First-principles data

Calculations on CuInSiTe4 [I-4] with r2SCAN and r2SCAN+rVV10 (remark: signs depend on the cell's orientation) yield an electrons' part of the Pockels coefficient (r41) of -3.91 pm/V, an electrons' part of the Pockels coefficient (r63) of -3.92 pm/V, an electrons' part of the Pockels coefficient (r51) of -2.53 pm/V and an electrons' part of the Pockels coefficient (r13) of -2.53 pm/V. With r2SCAN meta-GGA, we obtain for thallium zinc phosphate [No. 4] (remark: signs depend on the cell's orientation) an electrons' part of the Pockels coefficient (r22) of -0.98 pm/V, an electrons' part of the Pockels coefficient (r43) of 0.46 pm/V, an electrons' part of the Pockels coefficient (r32) of 0.46 pm/V, an electrons' part of the Pockels coefficient (r41) of -0.10 pm/V, an electrons' part of the Pockels coefficient (r12) of 0.27 pm/V and an electrons' part of the Pockels coefficient (r52) of -0.10 pm/V. With r2SCAN meta-GGA, we obtain for Al1 Ge1 P1 [No. 156] (remark: signs depend on the cell's orientation) an electrons' part of the Pockels coefficient (r33) of 1.96 pm/V, an electrons' part of the Pockels coefficient (r13) of -0.39 pm/V, an electrons' part of the Pockels coefficient (r51) of -0.41 pm/V and an electrons' part of the Pockels coefficient (r22) of -0.22 pm/V. Calculations on La(HCO2)3 [R3m] with r2SCAN meta-GGA (remark: signs depend on the cell's orientation) yield an electrons' part of the Pockels coefficient (r22) of -1.01 pm/V, an electrons' part of the Pockels coefficient (r51) of 0.05 pm/V, an electrons' part of the Pockels coefficient (r33) of 0.37 pm/V and an electrons' part of the Pockels coefficient (r13) of 0.05 pm/V. Calculations on Cu1 Nd3 S7 Si1 [No. 173] with r2SCAN meta-GGA (remark: signs depend on the cell's orientation) yield an electrons' part of the Pockels coefficient (r33) of -0.19 pm/V, an electrons' part of the Pockels coefficient (r13) of -0.02 pm/V, an electrons' part of the Pockels coefficient (r51) of -0.02 pm/V and an electrons' part of the Pockels coefficient (r41) of 0.00 pm/V. Calculations on F3 I1 Sn2 [No. 20] with r2SCAN meta-GGA (remark: signs depend on the cell's orientation) yield an electrons' part of the Pockels coefficient (r41) of -0.07 pm/V, an electrons' part of the Pockels coefficient (r52) of -0.05 pm/V and an electrons' part of the Pockels coefficient (r63) of -0.06 pm/V. Calculations on lutetium indium oxide (LuInO3) [No. 185] with r2SCAN meta-GGA (remark: signs depend on the cell's orientation) yield an electrons' part of the Pockels coefficient (r33) of -0.12 pm/V, an electrons' part of the Pockels coefficient (r51) of 0.17 pm/V and an electrons' part of the Pockels coefficient (r13) of 0.17 pm/V. Calculations on Cu2Ga2SeS3 [C2] with r2SCAN meta-GGA (remark: signs depend on the cell's orientation) yield an electrons' part of the Pockels coefficient (r43) of -1.41 pm/V, an electrons' part of the Pockels coefficient (r32) of -1.39 pm/V, an electrons' part of the Pockels coefficient (r63) of -1.03 pm/V, an electrons' part of the Pockels coefficient (r52) of -1.02 pm/V, an electrons' part of the Pockels coefficient (r41) of -1.02 pm/V and an electrons' part of the Pockels coefficient (r12) of 0.62 pm/V.